Simulation summary

Li substituting for Sr in calcium ferrite-type strontium indate was studied in r2SCAN with HSE06 band edges, where its (+1/-1) CTL above the VBM equals 0.96 eV and its (+1/-1) CTL below the CBM equals 2.51 eV.
An As self-interstitial in triclinic K3AlAs2 (P-1, no. 2) was studied in HSE (remark: further charges may be stable), where its (0/-1) CTL above the VBM equals 0.38 eV and its (0/-1) CTL below the CBM equals 0.78 eV.
Within HSE, a Ga-on-Cu antisite defect in monoclinic ordered CuGaSe0.5S1.5 (C2, no. 5) (remark: further charges may be stable) is found to have a (+2/0) CTL above the VBM of 1.28 eV and a (+2/0) CTL below the CBM of 0.65 eV.
Er substituting for Cd in zinc-blende cadmium sulfide was studied in r2SCAN with HSE06 band edges (remark: further charges may be stable; 4f levels left out), where its (+1/0) CTL above the VBM equals 2.08 eV and its (+1/0) CTL below the CBM equals 0.03 eV.
Al substituting for Hf in rutile hafnium oxide (P42/mnm, no. 136) was studied in DD-RSH-CAM (remark: further charges may be stable), where its (+1/0) CTL above the VBM equals 1.24 eV, its (+1/0) CTL below the CBM equals 5.62 eV, its (0/-1) CTL above the VBM equals 1.68 eV and its (0/-1) CTL below the CBM equals 5.18 eV.
Within DD-RSH-CAM, a Se-on-Cd antisite defect in orthorhombic CdBe2Se3 (Fdd2, no. 43) is found to have a (+2/+1) CTL above the VBM of 0.42 eV, a (+2/+1) CTL below the CBM of 3.42 eV, a (+1/0) CTL above the VBM of 0.86 eV, a (+1/0) CTL below the CBM of 2.98 eV, a (0/-2) CTL above the VBM of 2.04 eV and a (0/-2) CTL below the CBM of 1.81 eV.
Within DD-RSH-CAM, Li substituting for Sr in tetragonal Sr3BN3 (P4/mmm, no. 123) (2h site at (0.5, 0.5, 0.29)) (remark: further charges may be stable) is found to have a (0/-1) CTL above the VBM of 0.39 eV and a (0/-1) CTL below the CBM of 1.40 eV.
Within r2SCAN with HSE06 band edges, a Hg vacancy in tetragonal AgHg2AlS4 (I-42m, no. 121) (remark: further charges may be stable) is found to have a (+4/+2) CTL above the VBM of 0.03 eV, a (+4/+2) CTL below the CBM of 1.54 eV, a (+2/0) CTL above the VBM of 0.53 eV, a (+2/0) CTL below the CBM of 1.04 eV, a (0/-1) CTL above the VBM of 0.60 eV and a (0/-1) CTL below the CBM of 0.97 eV.